monoclinic Sn3Ge7Si2 in Cm
functional: r2SCAN
volume of the conventional unit cell: 602.6 Å³
number of formula units Z: 2

hexagonal K2Si4O9 in P63/m
functional: r2SCAN
cell volume: 360.0 Å³
number of formula units Z: 2
volume per atom: 12.00 Å³

Al
functional: PBEsol
volume of the unit cell (4 atoms): 64.73 Å³
volume per atom: 16.18 Å³

tetragonal AgReS4 in I41/amd
functional: PBE
unit cell volume (24 atoms): 640.2 Å³

monoclinic CaVSiO5 in P21/c
functional: r2SCAN+U
cell volume (32 atoms): 361.6 Å³

tetragonal K5Au2AsO4 in P-42m
functional: r2SCAN+rVV10
unit-cell volume (Z = 1): 274.9 Å³
volume per atom: 22.91 Å³

tetragonal InAl2P2Sb in I-4m2
functional: LDA
unit-cell volume: 289.5 Å³
number of formula units Z: 2

monoclinic AuGeSe3 in C2/m
functional: r2SCAN+rVV10
volume of the unit cell: 504.8 Å³
number of atoms in the cell: 20
volume per atom: 25.24 Å³

tetragonal CaRh2Si2 in I4/mmm
functional: r2SCAN
unit cell volume (10 atoms): 166.0 Å³

orthorhombic SrPdNiAl5 in Imm2
functional: r2SCAN
unit cell volume: 290.4 Å³
number of formula units Z: 2

tetragonal Al2AsP in P-4m2
functional: PET-OMat-S+D3(BJ) (machine-learned potential)
unit cell volume (4 atoms): 85.83 Å³
volume per atom: 21.46 Å³

rhombohedral TlAsTe2 in R3m
functional: r2SCAN+rVV10
conventional cell volume (hexagonal axes): 364.9 Å³
number of formula units Z: 3

Sr2La2CoFeO8 in Cmmm
functional: r2SCAN
volume of the conventional unit cell (Z = 2): 365.4 Å³
volume per atom: 13.05 Å³

trigonal InAlP2 in P3m1
functional: rSCAN
conventional cell volume: 365.9 Å³
number of formula units Z: 4

orthorhombic BaHg2Bi4 in Cmmm
functional: r2SCAN+D3(BJ)
unit-cell volume: 444.3 Å³
number of formula units Z: 2

Sb4C3 in R-3m
functional: PBEsol
unit-cell volume (hexagonal axes, 21 atoms): 384.8 Å³

triclinic RbCdGeAs2 in P-1
functional: r2SCAN+rVV10
unit cell volume (20 atoms): 545.2 Å³
volume per atom: 27.26 Å³

trigonal PdNi8CuSn2 in P3m1
functional: r2SCAN
volume of the unit cell: 148.9 Å³
number of atoms in the cell: 12
volume per atom: 12.41 Å³

cubic ErIrSb in F-43m
functional: r2SCAN+rVV10
unit cell volume (Z = 4): 270.8 Å³

Mn2OSe in P-4m2
functional: PBEsol
volume of the conventional unit cell (4 atoms): 62.80 Å³
volume per atom: 15.70 Å³

orthorhombic Tl7Fe2F11 in Amm2
functional: r2SCAN+U
cell volume (Z = 2): 740.4 Å³

NiAgAl2 in Fm-3m
functional: LDA
conventional cell volume (16 atoms): 214.2 Å³

triclinic As3PNb4O16 in P1
functional: PBEsol
cell volume: 312.7 Å³
number of formula units Z: 1

orthorhombic HgPb3S2Se2 in Pmm2
functional: HSE06
unit cell volume (Z = 1): 214.3 Å³

triclinic Li2Fe2(PO4)(P2O7) in P1
functional: r2SCAN+U
unit cell volume: 196.6 Å³
number of formula units Z: 1

zinc-blende ZnS in F-43m
functional: optB86b-vdW
unit cell volume (Z = 4): 157.8 Å³

orthorhombic Pu2Pt3Si5 in Ibam
functional: r2SCAN
volume of the unit cell (40 atoms): 691.6 Å³
volume per atom: 17.29 Å³

trigonal TiSn2S4Se2 in P-3m1
functional: r2SCAN+D3(BJ)
cell volume (Z = 1): 205.4 Å³
volume per atom: 22.82 Å³

tetragonal Pt4GeSi in P4/mmm
functional: PET-OMat-S (machine-learned potential)
cell volume V: 98.61 Å³
number of atoms in the cell: 6

Mo2WB6 in R-3m
functional: AM05
unit cell volume (hexagonal axes, 27 atoms): 233.2 Å³

tetragonal ZnO in I4/m
functional: PBEsol
unit-cell volume: 223.8 Å³
number of atoms in the cell: 16

Nb2WCN2 in Pm
functional: r2SCAN
unit cell volume (Z = 1): 64.72 Å³